Simulation summary

According to r2SCAN+rVV10, KCu2F6 in Ima2 has a magnetic moment of 0.01 μB/formula unit.

According to r²SCAN, Y6RhSe5 in #12 has a magnetic moment of 0.56 μB/formula unit.

According to r2SCAN+D4, Te3SO12 in #2 has a magnetic moment of 0.00 μB/formula unit.

At the r²SCAN level, Zr2Nb2C3N in #166 shows a magnetic moment of 0.00 μB/formula unit.

At the r2SCAN+rVV10 level, RhSiSe3Cl in #8 shows a magnetic moment of 0.00 μB/formula unit.

According to r²SCAN, Fe10Si in C2/m has a magnetic moment of 25.18 μB/formula unit.

According to r²SCAN, Li4Ca4Si2S5 in #166 has a magnetic moment of 0.00 μB/formula unit.

At the r2SCAN+rVV10 level, B2 ZnTe shows a magnetic moment of 0.00 μB/formula unit.